BiAgO2 (space group Pmc2_1) by PBE → conventional cell volume (8 atoms) 134.7 Å³
CuAl2 (space group P4/mmm) by PBEsol → conventional cell volume 47.59 Å³, number of atoms in the cell 3, volume per atom 15.86 Å³
In2CuSe2S2 (space group C2) by r²SCAN+rVV10 → conventional cell volume (Z = 2) 339.9 Å³
Si5C (space group I-4m2) by PBEsol → conventional cell volume 195.9 Å³, number of atoms in the cell 12
IrCoRh2Mn2Si2 (space group P-4m2) by PET-OMat-S (machine-learned potential) → conventional cell volume 103.5 Å³, number of atoms in the cell 8, volume per atom 12.94 Å³
Al4SbP3 (space group Amm2) by r²SCAN+rVV10 → conventional cell volume (16 atoms) 358.9 Å³
In4SbAs3 (space group P-43m) by PBEsol → conventional cell volume 238.3 Å³, number of formula units Z 1, volume per atom 29.79 Å³
AuBaSi2P3 (space group P2_1/m) by optB88-vdW → conventional cell volume (Z = 2) 335.1 Å³
Pb2Ru2Ti3 (space group I4/mmm) by r²SCAN → conventional cell volume (14 atoms) 267.0 Å³
AlAgMo3Nb3 (space group R3) by BEEF-vdW → conventional cell volume (hexagonal axes) 403.6 Å³, number of atoms in the cell 24, volume per atom 16.82 Å³
WMoO6 (space group Fm-3m) by PBE → conventional cell volume (32 atoms) 448.3 Å³
In4Mn3PdY2 (space group P-4m2) by PBEsol → conventional cell volume 208.7 Å³, number of atoms in the cell 10